Simulation summary

BaGeO3(001)/cubic CdSe(110) by r2SCAN+rVV10 -> W_sep 0.440 J m⁻², shortest film–substrate distance 2.22 angstrom, interface dipole potential step ΔV -1.25 eV
film of Pt(111) on YF3(111) by r2SCAN+rVV10 (remark: this method failed a lab check: a work of adhesion's change between two substrates) -> W_sep 0.56 J m⁻², work of adhesion (lesser of the work of separation and twice the metal surface energy) 0.56 J m⁻², contact angle θ 137 degrees
AlB2-type YSi2(10-10)/NiO(100) by r2SCAN+rVV10 (remark: this method failed a lab check: work of separation) -> W_sep 1.69 J m⁻²
film of Cu(111) on Ta2C(0001) by r2SCAN+rVV10 -> W_sep 4.48 J m⁻², work of adhesion (lesser of the work of separation and twice the metal surface energy) 3.71 J m⁻², contact angle θ 0 degrees, metal–substrate distance 2.15 angstrom